tetragonal CdPb4Se4Te [I4/m, No. 87]
functional: BEEF-vdW
conventional cell volume: 615.3 Å³
number of atoms in the cell: 20

Tl3Sc3HfTe8 [R-3m]
functional: r²SCAN+rVV10
unit cell volume (hexagonal axes, 45 atoms): 1462 Å³

Cs2MoO4 [C2/m]
functional: hybrid DFT (HSE06)
unit cell volume (Z = 4): 667.0 Å³
volume per atom: 23.82 Å³

tetragonal HgMgTe2 [I-42d, No. 122]
functional: r²SCAN+rVV10
cell volume: 544.3 Å³
number of formula units Z: 4

monoclinic C3Cl4Se2 [P2_1/m, No. 11]
functional: r²SCAN+rVV10
unit-cell volume (Z = 2): 380.0 Å³

trigonal Al3RuTi [P3m1, No. 156]
functional: r²SCAN+rVV10
volume of the conventional unit cell (Z = 1): 83.83 Å³

monoclinic CoMn3Ni2Pt2 [C2/m, No. 12]
functional: SevenNet-0 (machine-learned potential)
remark: doubtful: it relaxed to a cell whose proportions differ from the given one's by over 8%
conventional cell volume: 212.4 Å³
number of formula units Z: 2

orthorhombic Pb3SnTe4 [Cmmm, No. 65]
functional: PET-MAD-S 1.6 (machine-learned potential)
unit-cell volume (16 atoms): 552.2 Å³

Pd6CdSb [P4/mmm]
functional: DFT (r2SCAN)
conventional cell volume: 128.6 Å³
number of formula units Z: 1

LaYCu2 [P4/mmm]
functional: optPBE-vdW
cell volume: 91.59 Å³
number of atoms in the cell: 4

orthorhombic LiPSr [Pnma, No. 62]
functional: DFT (r2SCAN)
volume of the conventional unit cell: 260.3 Å³
number of formula units Z: 4
volume per atom: 21.69 Å³

fcc Ir [Fm-3m]
functional: PET-OMAD-S (machine-learned potential)
volume of the unit cell (4 atoms): 56.14 Å³

Sr3P6O6N8 [P-3]
functional: DFT (r2SCAN)
volume of the conventional unit cell: 279.2 Å³
number of formula units Z: 1

rhombohedral AcAsCaTe [R3m, No. 160]
functional: r²SCAN+rVV10
unit cell volume (hexagonal axes): 392.4 Å³
number of atoms in the cell: 12

trigonal ReSe3TeW [P3m1, No. 156]
functional: rVV10
cell volume (6 atoms): 133.7 Å³

monoclinic Ag3KNa2O6 [C2/m, No. 12]
functional: DFT-PBEsol
conventional cell volume (Z = 4): 668.1 Å³

triclinic B4Li4SSe6Te [P1, No. 1]
functional: DFT-PBEsol
unit cell volume: 281.1 Å³
number of atoms in the cell: 16

tetragonal Br8N4P4 [I-4, No. 82]
functional: r²SCAN+rVV10
unit cell volume: 810.9 Å³
number of atoms in the cell: 32
volume per atom: 25.34 Å³

monoclinic In2SbSe [C2/m, No. 12]
functional: PET-MAD-S 1.6 (machine-learned potential)
cell volume V (Z = 2): 211.8 Å³

tetragonal Bi3In3Pd [I4mm, No. 107]
functional: DFT-PBEsol
cell volume V: 357.6 Å³
number of atoms in the cell: 14

orthorhombic AlMn3Ti2 [Cmmm, No. 65]
functional: DFT-PBEsol
unit cell volume: 153.1 Å³
number of formula units Z: 2
volume per atom: 12.76 Å³

MgPb4S4Se [C2/m]
functional: DFT (r2SCAN)
cell volume: 511.9 Å³
number of atoms in the cell: 20

tetragonal Cl2F2KTi [P4/mmm, No. 123]
functional: DFT (r2SCAN)
cell volume (Z = 1): 126.3 Å³
volume per atom: 21.05 Å³

rhombohedral BrNbSe [R3m, No. 160]
functional: r²SCAN+D4
unit cell volume (hexagonal axes): 864.0 Å³
number of atoms in the cell: 36

monoclinic O9Sr3Y4 [C2/m, No. 12]
functional: hybrid DFT (HSE06)
unit cell volume: 484.5 Å³
number of formula units Z: 2

tetragonal Ba2NiO6V [P4/mmm, No. 123]
functional: CHGNet 0.3.0 (machine-learned potential)
cell volume V (10 atoms): 130.3 Å³
volume per atom: 13.03 Å³

Mg2AgF5 [Cmcm]
functional: HISS+SOC
conventional cell volume (32 atoms): 401.6 Å³
volume per atom: 12.55 Å³

monoclinic As8HfO18 [C2/c, No. 15]
functional: DFT (r2SCAN)
unit-cell volume (Z = 4): 1483 Å³

hexagonal AuCd3Ga2Mg3 [P-62m, No. 189]
functional: DFT (r2SCAN)
cell volume V: 178.7 Å³
number of formula units Z: 1

hexagonal GdInZn [P6_3mc, No. 186]
functional: DFT-PBE
cell volume: 141.4 Å³
number of atoms in the cell: 6
volume per atom: 23.57 Å³

bcc Ar [Im-3m, No. 229]
functional: DFT (LDA)
unit cell volume (2 atoms): 60.73 Å³
volume per atom: 30.36 Å³

trigonal AgAlMo2O8 [P-3m1, No. 164]
functional: DFT (r2SCAN)
volume of the conventional unit cell: 169.2 Å³
number of atoms in the cell: 12